{"compound": "Li6AsPO8", "space_group": "P23", "method": "DFT (PBEsol)", "unit cell volume (16 atoms) [Å³]": 158.3}
{"compound": "VKBrCl4", "space_group": "C2/m, #12", "method": "r2SCAN+U+rVV10", "unit cell volume (28 atoms) [Å³]": 782.3, "volume per atom [Å³]": 27.94}
{"compound": "PbSrGe2O6", "space_group": "Fm-3m, #225", "method": "MACE-MPA-0 (machine-learned potential)", "unit cell volume (Z = 4) [Å³]": 470.9, "volume per atom [Å³]": 11.77}
{"compound": "ZnAl5", "space_group": "P-6m2, #187", "method": "DFT-LDA", "unit cell volume (Z = 1) [Å³]": 92.25}
{"compound": "Cd8S6SeTe", "space_group": "R3m, #160", "method": "DFT (PBEsol)", "unit cell volume (hexagonal axes, 48 atoms) [Å³]": 1256}
{"compound": "VW2TiSi4", "space_group": "Pmm2, #25", "method": "PET-MAD-S 1.6 (machine-learned potential)", "remark": "doubtful: it relaxed to a cell whose proportions differ from the given one's by over 8%", "unit cell volume [Å³]": 118.2, "number of formula units Z": 1}
{"compound": "Fe2Co2Ni", "space_group": "C2/m", "method": "DFT (PBE)", "unit cell volume [Å³]": 112.7, "number of formula units Z": 2}
{"compound": "Co2In3", "space_group": "P-3m1", "method": "DFT (r2SCAN)", "unit cell volume (5 atoms) [Å³]": 89.29}
{"compound": "IrRuMoO6", "space_group": "P3m1, #156", "method": "HSE12s", "unit cell volume [Å³]": 84.37, "number of formula units Z": 1}
{"compound": "bcc Ba", "method": "revPBE", "unit cell volume [Å³]": 116.4, "number of atoms in the cell": 2}
{"compound": "Co3HfB2", "space_group": "P6/mmm, #191", "method": "DFT (r2SCAN)", "unit cell volume [Å³]": 60.18, "number of atoms in the cell": 6, "volume per atom [Å³]": 10.03}
{"compound": "Zn5Zr4Hf", "space_group": "P4/mmm, #123", "method": "DFT (PBEsol)", "unit cell volume (10 atoms) [Å³]": 177.3}
{"compound": "Co2Ba2O5", "space_group": "C2/c, #15", "method": "PBE+U", "unit cell volume [Å³]": 542.2, "number of atoms in the cell": 36, "volume per atom [Å³]": 15.06}
{"compound": "Mg2MnZn", "space_group": "F-43m", "method": "DFT (r2SCAN)", "unit cell volume (16 atoms) [Å³]": 276.8, "volume per atom [Å³]": 17.30}
{"compound": "MoHf2", "space_group": "P4/mmm, #123", "method": "SCAN", "unit cell volume (6 atoms) [Å³]": 114.3}
{"compound": "Hf3AlLaSr5Ge2O18", "space_group": "P21/m, #11", "method": "DFT (r2SCAN)", "unit cell volume [Å³]": 736.8, "number of formula units Z": 2}
{"compound": "MoTa2Ti", "space_group": "P4/mmm, #123", "method": "DFT (r2SCAN)", "unit cell volume (4 atoms) [Å³]": 68.68, "volume per atom [Å³]": 17.17}
{"compound": "BeCdSeTe", "space_group": "Pmm2", "method": "optPBE-vdW", "unit cell volume (4 atoms) [Å³]": 104.8}
{"compound": "Li2VSe2", "space_group": "Fmm2", "method": "DFT (PBEsol)", "unit cell volume (40 atoms) [Å³]": 807.1}
{"compound": "Be2Cd6Se5Te3", "space_group": "P3m1, #156", "method": "GAM", "unit cell volume (16 atoms) [Å³]": 488.8}
{"compound": "ZrYF7", "space_group": "P21/m, #11", "method": "DFT (r2SCAN)", "unit cell volume [Å³]": 280.1, "number of atoms in the cell": 18}
{"compound": "Cu2CdSiS2Te2", "space_group": "C2", "method": "WC", "unit cell volume (Z = 2) [Å³]": 363.9}
{"compound": "BiAsO3", "space_group": "P21/c, #14", "method": "DFT (r2SCAN)", "unit cell volume [Å³]": 688.4, "number of formula units Z": 8}
{"compound": "Hg5S4Se", "space_group": "R3m, #160", "method": "DFT (PBE)", "unit cell volume (hexagonal axes, 30 atoms) [Å³]": 832.8, "volume per atom [Å³]": 27.76}